DFT results

| Compound | Space group | System | Method | Result |
|---|---|---|---|---|
| KLaS2 | R-3m | point defect Cl_S | r²SCAN+rVV10 with HSE06 band edges | (1+/0) charge transition level above the VBM 3.42 eV; (1+/0) charge transition level below the CBM 0.07 eV |
| SrCaSn | Pnma | point defect Li_Ca | DFT-HSE06 | (0/1-) charge transition level above the VBM 0.01 eV; (0/1-) charge transition level below the CBM 0.66 eV |